First-principles data

crystal & space group & case & functional & remark & result \\
\hline
tetragonal O4 Sr1 W1 & P4/nbm & Nb$_{W}$ defect & r2SCAN with HSE06 band edges & - & transition level above valence band (+1/-1) 1.64 eV; transition level below conduction band (+1/-1) 3.70 eV \\
monoclinic HfO$_2$ & P2$_1$/c & Y$_{Hf}$–Ta$_{Hf}$ & hybrid DFT (HSE06) & - & transition level above valence band (+1/0) 0.29 eV; transition level below conduction band (+1/0) 5.40 eV; transition level above valence band (0/-1) 4.78 eV; transition level below conduction band (0/-1) 0.91 eV; transition level above valence band (-1/-2) 5.39 eV; transition level below conduction band (-1/-2) 0.30 eV \\
YAB (YAl$_3$(BO$_3$)$_4$) & - & N$_{O}$ defect, site 9e at 0.41 0 0.5 & DD-RSH-CAM & - & transition level above valence band (0/-1) 4.33 eV; transition level below conduction band (0/-1) 5.31 eV \\
monoclinic Cd1 Cu2 S1 Sn1 Te3 & Cm & In$_{Cd}$ defect & DD-RSH-CAM & - & transition level above valence band (+1/0) 0.85 eV; transition level below conduction band (+1/0) 0.02 eV \\
GaSb-I & - & Ga$_{Sb}$ defect & hybrid DFT (HSE06) & Ga_Sb(-1) may not be converged & transition level above valence band (-1/-2) 0.23 eV; transition level below conduction band (-1/-2) 0.53 eV \\
rutile MgF$_2$ & - & Y$_{Mg}$ defect & hybrid DFT (HSE06) & further charges may be stable & transition level above valence band (+1/0) 8.76 eV; transition level below conduction band (+1/0) 0.71 eV \\
monoclinic Ba1 O4 W1 & P2$_1$/c & F$_{O}$ defect, site 4e at 0.14 0.75 0.71 & r2SCAN with HSE06 band edges & further charges may be stable & transition level above valence band (+1/0) 3.82 eV \\
monoclinic N1 O1 S2 Y3 & C2/m & Vac$_{S}$ defect, site 4i at 0.22 0 0.15 & DD-RSH-CAM & further charges may be stable & transition level above valence band (+2/+1) 1.93 eV; transition level below conduction band (+2/+1) 1.87 eV; transition level above valence band (+1/0) 2.90 eV; transition level below conduction band (+1/0) 0.90 eV \\
orthorhombic Nb1 O4 Sc1 & Pnc2 & Ti$_{Nb}$ defect & r2SCAN with HSE06 band edges & - & transition level above valence band (+2/+1) 0.75 eV; transition level below conduction band (+2/+1) 4.17 eV; transition level above valence band (+1/0) 0.89 eV; transition level below conduction band (+1/0) 4.03 eV \\
hexagonal N2 W1 Zn1 & P6$_3$/mmc & Al$_{Zn}$ defect & hybrid DFT (HSE06) & further charges may be stable & transition level above valence band (+1/0) 0.96 eV; transition level below conduction band (+1/0) 0.00 eV \\
trigonal Cd1 Mg1 Te2 & P3m1 & H$_{i}$ defect & DD-RSH-CAM & - & transition level above valence band (+1/-1) 1.48 eV; transition level below conduction band (+1/-1) 1.31 eV \\
monoclinic Al4 P6 S18 & C2 & H$_{i}$ defect & r2SCAN+rVV10 with HSE06 band edges & - & transition level above valence band (+1/-1) 1.87 eV; transition level below conduction band (+1/-1) 1.33 eV \\
WO(P2O7) & C2/m & S on O's site, site 4i at 0.01 0 0.76 & hybrid DFT (HSE06) & further charges may be stable & transition level above valence band (+4/+3) 1.17 eV; transition level below conduction band (+4/+3) 2.43 eV; transition level above valence band (+3/0) 1.44 eV; transition level below conduction band (+3/0) 2.15 eV \\
tetragonal Ba2 Ge1 S10 Sb4 & P4$_2$/mbc & Sb$_{Ge}$ defect & hybrid DFT (HSE06) & - & transition level above valence band (+1/-1) 1.32 eV; transition level below conduction band (+1/-1) 0.54 eV \\
thortveitite-type Sc$_2$Si$_2$O$_7$ & - & Vac$_{Si}$ defect & r2SCAN with HSE06 band edges & further charges may be stable & transition level above valence band (+2/+1) 1.49 eV; transition level below conduction band (+2/+1) 4.90 eV; transition level above valence band (+1/0) 2.40 eV; transition level below conduction band (+1/0) 3.99 eV; transition level above valence band (0/-2) 3.02 eV; transition level below conduction band (0/-2) 3.37 eV \\
ε-MoO$_3$ & - & Ho$_{Mo}$ defect & r2SCAN+rVV10 with HSE06 band edges & 4f levels left out & transition level above valence band (+3/+2) 0.68 eV; transition level below conduction band (+3/+2) 2.60 eV; transition level above valence band (0/-1) 1.99 eV; transition level below conduction band (0/-1) 1.30 eV; transition level above valence band (-1/-3) 2.37 eV; transition level below conduction band (-1/-3) 0.91 eV \\
monoclinic ZrO2 & P21/c & N on O's site next to Ta on Zr's site & hybrid DFT (HSE06) & N_O–Ta_Zr(+8) may not be converged; N_O–Ta_Zr(+6) may not be converged & transition level above valence band (+8/+6) 0.27 eV; transition level below conduction band (+8/+6) 4.93 eV \\
trigonal Ge3 O8 Si1 & P3$_2$21 & Cl$_{O}$ defect, site 6c at 0.19 0.55 0.92 & hybrid DFT (HSE06) & - & transition level above valence band (+1/-1) 4.40 eV; transition level below conduction band (+1/-1) 1.54 eV \\
monoclinic O2 Sc1 Se1 Y1 & P2$_1$/m & Vac$_{O}$ defect, site 2e at 0.97 0.25 0.1 & r2SCAN with HSE06 band edges & further charges may be stable & transition level above valence band (+2/+1) 1.87 eV; transition level below conduction band (+2/+1) 1.38 eV; transition level above valence band (+1/0) 2.22 eV; transition level below conduction band (+1/0) 1.02 eV \\
clinoenstatite (MgSiO$_3$) & - & H$_{i}$ defect & r2SCAN with HSE06 band edges & - & transition level above valence band (+1/-1) 4.61 eV; transition level below conduction band (+1/-1) 2.12 eV \\
triclinic Ba3 O18 P4 V2 & P$\bar{1}$ & La$_{Ba}$ defect, site 2i at 0.42 0.79 0.41 & hybrid DFT (HSE06) & further charges may be stable & transition level above valence band (+1/0) 1.94 eV; transition level below conduction band (+1/0) 1.28 eV \\
Ga5As3S3 & Pmm2 & Mg on Ga's site, site 2g at 0 0.35 0.03 & r2SCAN with HSE06 band edges & further charges may be stable & transition level above valence band (0/-1) 0.49 eV; transition level below conduction band (0/-1) 1.22 eV \\
tetragonal O5 S2 Sm2 Ti2 & I4/mmm & Vac$_{O}$ defect, site 8g at 0 0.5 0.1 & hybrid DFT (HSE06) & further charges may be stable; 4f levels left out & transition level above valence band (+2/+1) 1.47 eV; transition level below conduction band (+2/+1) 0.50 eV; transition level above valence band (+1/0) 1.89 eV; transition level below conduction band (+1/0) 0.08 eV \\
cubic BN & - & Vac$_{N}$–C$_{B}$ & PBE0 & C_B–v_N can rearrange into a lower defect; at or just beyond a band edge in HSE06 & transition level above valence band (+3/+2) 0.26 eV; transition level below conduction band (+3/+2) 6.30 eV \\
cubic Au3 Bi4 La3 & I$\bar{4}$3d & Zr$_{La}$ defect & DD-RSH-CAM & - & transition level above valence band (+1/0) 0.57 eV; transition level below conduction band (+1/0) 0.00 eV \\
orthorhombic Cd2 Se1 Te2 Zn1 & Cmc2$_1$ & Vac$_{Te}$ defect & hybrid DFT (HSE06) & - & transition level above valence band (+2/0) 0.90 eV; transition level below conduction band (+2/0) 0.85 eV \\
tetragonal Al1 Cu2 In1 S4 & I$\bar{4}$2m & Cr$_{Cu}$ defect & hybrid DFT (HSE06) & - & transition level above valence band (+1/0) 0.94 eV; transition level below conduction band (+1/0) 0.82 eV \\
cubic Cl6 Cs2 Er1 Na1 & Fm$\bar{3}$m & Er$_{i}$ defect & r2SCAN+rVV10 with HSE06 band edges & 4f levels left out & transition level above valence band (+1/0) 5.41 eV; transition level below conduction band (+1/0) 1.30 eV \\
amorphous ZrSiO4 & - & interstitial Cu, mean over sites & hybrid DFT (HSE06) & this method failed its lab check; a learned potential made the glass; the carrier often lies away from the defect & transition level above valence band (+3/+2) 0.36 eV; transition level below conduction band (+3/+2) 5.20 eV \\
orthorhombic Cd2 Mg1 S1 Se2 & Cmc2$_1$ & In$_{Cd}$ defect & DD-RSH-CAM & further charges may be stable & transition level above valence band (+1/0) 3.10 eV; transition level below conduction band (+1/0) 0.04 eV \\
monoclinic Cu1 Ga1 Se1 Te1 & Cc & H$_{i}$ defect & hybrid DFT (HSE06) & - & transition level above valence band (+1/-1) 0.69 eV; transition level below conduction band (+1/-1) 0.67 eV \\
alpha-quartz GeO$_2$ & - & Mg$_{Ge}$ defect & DFT (r2SCAN) & the host may rearrange around Mg_Ge(0) & transition level above valence band (0/-1) 1.19 eV \\